Compound & Symmetry & System & Functional & Result \\
\hline
SrLiBS$_3$ & Pnma, orthorhombic & n-type carriers & r2SCAN with spin–orbit coupling & absolute Seebeck coefficient S(T = 600 K) at doping level N = 1e+18 cm⁻³ -616 μV K⁻¹; absolute Seebeck coefficient S(T = 600 K) at doping level N = 1e+19 cm⁻³ -418 μV K⁻¹; absolute Seebeck coefficient S(T = 600 K) at doping level N = 1e+20 cm⁻³ -230 μV K⁻¹; absolute Seebeck coefficient S(T = 600 K) at doping level N = 1e+21 cm⁻³ -92 μV K⁻¹ \\
CoFe$_6$Ge & R-3m, rhombohedral & - & r2SCAN with spin–orbit coupling & magnetic anisotropy energy density 0.74 MJ/m³; magnetic anisotropy energy (MAE) 0.063 meV per magnetic atom; μ₀H_a 0.85 T; magnetic hardness parameter √(K/(μ₀M_s²)) 0.44; BH_max limit 905 kJ/m³; spin magnetization 2.19 T \\
CdAgRbBr$_4$ & P2$_1$/m, monoclinic & - & r2SCAN & r2SCAN gap without SOC 2.79 eV \\
UTl$_3$Ge$_2$Te$_6$ & C2/m, monoclinic & - & r2SCAN+rVV10 & net magnetic moment μ 0.0 μ_B/atom \\
rhombohedral Tl$_4$Ce$_3$MnS$_8$ & R$\bar{3}$m, #166 & - & r2SCAN+rVV10 & net magnetic moment μ 0.0 μ_B/atom \\
Ni$_2$CsSe$_3$ & P-3m1, trigonal & - & r2SCAN+rVV10 & ab-plane hole mass 2.5 m₀; hole effective mass along c 4.0 m₀ \\
Gd$_6$H$_2$C$_3$O & C2/m, monoclinic & - & r2SCAN & cell volume per atom 16 Å^3/atom \\
Zn$_3$Cd$_2$S$_3$Se$_2$ & R3m, rhombohedral & - & Stillinger-Weber (force field) & min. optical phonon freq. at Γ (imag. as negative) 43.59 cm^-1 \\
SnLa$_3$ & I4/mmm, tetragonal & - & PBEsol & second-order elastic constant C$_{13}$ 26.48 GPa; second-order elastic constant C$_{33}$ 73.11 GPa; second-order elastic constant C$_{44}$ 27.65 GPa; unscreened plasma energy averaged over polarisation directions 4.482 eV; ab-plane unscreened plasma frequency 4.621 eV; bare c-axis plasma frequency ω$_p$,c 4.191 eV \\
PdZnY$_2$O$_6$ & P2$_1$/c, monoclinic & - & r2SCAN shifted to the HSE06 gap & n$_∞$ 2.39; electronic contribution to the dielectric constant 5.71; refractive index at 589 nm 2.53; birefringence in the long-wavelength limit 0.065; optical birefringence at 589 nm 0.077; Abbe number 12 \\
MoRbCsSeS$_2$ & C2/m, monoclinic & - & r2SCAN+rVV10 & electric field gradient (EFG) V$_{zz}$ at selenium nuclei 6.46 ×10²¹ V/m²; η$_Q$(Se) 0.64 \\
CdBr$_2$ & - & freestanding sheet, double layer, interlayer rotation 180°, Br at the Cd top site & r2SCAN+D3(BJ) & bilayer binding energy 0.186 J m-2 \\
Ba3ZnIr2O9 & P63/mmc & - & r2SCAN & compression modulus 125 GPa \\
Be$_4$IrCr & F-43m, cubic & - & r2SCAN & average net Bader charge per Cr atom 0.76 e; average net Bader charge per Ir atom -3.83 e; average net Bader charge per Be atom 1.45 e \\
Nb$_5$Ta$_4$Ti & P4/mmm, tetragonal & - & r2SCAN & net magnetic moment μ 0.0 μ_B/atom \\
BiAlSe & Pnma, orthorhombic & - & PET-OMat-S (machine-learned potential) & formation energy -0.4 eV atom⁻¹ \\